Simulation summary

Compound & Symmetry & Functional & Result \\
\hline
MgHfN2 & Fdd2 & HSE & unit cell volume 446.2 Å³; number of formula units Z 8 \\
Ag$_{2}$CdSnSSe$_{3}$ & Cm, monoclinic & OFR2 & cell volume V 423.4 Å³; number of atoms in the cell 16 \\
InGa$_{4}$P$_{2}$Sb$_{3}$ & R3m, rhombohedral & HSE & conventional cell volume (hexagonal axes) 794.9 Å³; number of formula units Z 3 \\
Sr3Pb5O8 & I4mm & GGA-PBEsol & cell volume V 587.3 Å³; number of atoms in the cell 32 \\